r2SCAN run on LaY2SnC [P4/mmm] finished: field gradient Vzz (La) = -32.7 ×10²¹ V/m², field gradient's asymmetry (La) = 0.00, quadrupole coupling size (La) = 163 MHz, highest NQR line (La) = 34.9 MHz, field gradient Vzz (Y) = -24.8 ×10²¹ V/m², field gradient's asymmetry (Y) = 0.02